C49 HfSi2 (Cmcm): calculated and measured properties

### Heat capacity at 300 K
| source | value | notes |
|---|---|---|
| DFT-PBEsol | 67.02 J/(K mol HfSi2) | calculated |
| DFT-r2SCAN | 67.2 J/(K mol HfSi2) | calculated |
| PET-OMAD-S (machine-learned potential) | 66.93 J/(K mol HfSi2) | calculated |
| lab | 66.53 J/(mol K) | heat capacity, 298.15 K |

### Lattice thermal conductivity at 300 K
| source | value | notes |
|---|---|---|
| DFT-r2SCAN | 21 W/(m K) | calculated |
| lab | 18 W/(m K) | thermal conductivity, 298 K |